DFT results

- orthorhombic AlGa₂PdSc₃Ge₂ (Amm2): r2SCAN meta-GGA elastic stiffness C44 45.8 GPa, elastic stiffness C55 84.2 GPa, elastic stiffness C66 77.7 GPa
- triclinic Te₂Se₂O₃ (P1): r2SCAN+rVV10 atomic volume 21.3 A^3/atom
- rhombohedral Er₄Ba₃O₉ (R32): r2SCAN meta-GGA vibrational contribution to the free energy at 50 K 46 meV per atom, vibrational contribution to the free energy at 100 K 43 meV per atom, vibrational contribution to the free energy at 200 K 27 meV per atom, vibrational contribution to the free energy at 298 K 1 meV per atom, vibrational contribution to the free energy at 600 K -116 meV per atom, vibrational contribution to the free energy at 1000 K -329 meV per atom
- KBr (100)/Rb₂P₃ (001) interface: r2SCAN+rVV10 with HSE06 band edges valence band offset ΔEv (positive if lower in Rb₂P₃) -4.81 eV, conduction band offset ΔEc (positive if lower in Rb₂P₃) -0.647 eV
- tetragonal TaK₂CsTe₄ (I4̄2m): r2SCAN+rVV10 Te 5s orbital occupancy per atom 1.8, mean energy of the filled tellurium 5s states measured from the valence band edge -10.03 eV, Te 5p orbital occupancy per atom 4.8, mean energy of the filled tellurium 5p states measured from the valence band edge -1.45 eV
- monoclinic InRhBa (C2/m): r2SCAN meta-GGA elastic stiffness C46 5.3 GPa
- cubic ScCu₃Te₄ (P4̄3m): r2SCAN+rVV10 N_3d(EF) of Cu in states/(eV·Cu atom) 0.53, N_3d(EF) of Sc in states/(eV·Sc atom) 0.75, N_5s(EF) of Te in states/(eV·Te atom) 0.011, N_5p(EF) of Te in states/(eV·Te atom) 1.11
- MgZn4S4Te (I-4m2): MACE-MPA-0 (machine-learned potential) G_VRH 22.57 GPa, E_Hill 59.92 GPa, C11 96.24 GPa, C12 27.60 GPa, C13 49.63 GPa, C33 74.76 GPa
- Ba8NiAgAu2 (P2/m): r2SCAN meta-GGA ρλ along the worst axis 52.8 ×10⁻¹⁶ Ω m²
- tetragonal Ga₃Ir₄MgLa₂ (P4̄m2): r2SCAN meta-GGA average net Bader charge per La atom 1.65 e, average net Bader charge per Mg atom 1.54 e, average net Bader charge per Ir atom -1.47 e, average net Bader charge per Ga atom 0.35 e
- hexagonal ZnLiGe(0001) surface (P6̄m2): r2SCAN meta-GGA (remark: on the Li side of (0001), with the saddle 0.02 eV below the gas) Ea(H₂O(g) dissociative adsorption, r2SCAN) 0.00 eV
- orthorhombic ZrCuTlS₃ (Cmcm), at 300 K: r2SCAN meta-GGA a-axis lattice thermal conductivity 2.5 W/(m K), lattice thermal conductivity along the b axis 0.44 W/(m K), LTC along the c-axis 2.0 W/(m K)